Calculated properties

- Ir9 Ti1 W2 (P4/mmm, No. 123): r2SCAN N_3d(E$_F$) of Ti in states/(eV·Ti atom) 0.33, N_5d(E$_F$) of W in states/(eV·W atom) 0.45, N_5d(E$_F$) of Ir in states/(eV·Ir atom) 0.34
- LuNiB4 (Pbam): r2SCAN density of electronic states at ε$_F$ 0.29 per eV per atom
- hexagonal Laves phase TiFe$_2$, (10$\bar{1}$1) surface plane, outermost layer Ti, subsurface 2 Fe and, on the other side, outermost layer TiFe, subsurface Fe: r2SCAN surface energy γ̄ (mean of top and bottom surfaces) 2.66 J/m^2, mean tensile surface stress averaged over in-plane directions 1.3 N/m
- Am3 Cr4 La1 O12 (Pm, No. 6): HSE06 magnitude of the largest Am magnetic moment within atomic spheres 5.47 μ_B, magnitude of the largest Cr magnetic moment within atomic spheres 2.40 μ_B